Computed values

## Ti₄MnRu₃ (P4/mmm, No. 123)
r2SCAN with spin–orbit coupling results
spin part of the magnetisation: 0.11 T

## SrPd₂InSi (P4/nmm, No. 129)
DFT-r2SCAN results
shear modulus: 28.7 GPa
Young's modulus E: 77.8 GPa
lateral contraction ratio ν: 0.36
ρ: 7.14 g/cm3
K: 90.2 GPa
elastic anisotropy index Aᵁ: 0.55

## Ag2In2TeSe3 (C2), In vacancy, in the growth that favours it most
r2SCAN+rVV10 with HSE06 band edges results
remark: further charges may be stable
E_f(q = +1, EF = E_VBM): 2.27 eV
E_f(q = 0, EF = E_VBM): 2.49 eV
E_f(q = -1, EF = E_VBM): 2.62 eV
E_f(q = -2, EF = E_VBM): 3.71 eV
E_f(q = -3, EF = E_VBM): 4.56 eV

## Mg₈CuAu₂ (C2/m, No. 12)
DFT-r2SCAN results
Cu 3d partial density of states at the Fermi level per eV per Cu atom: 0.039
Au 5d partial density of states at the Fermi level per eV per Au atom: 0.029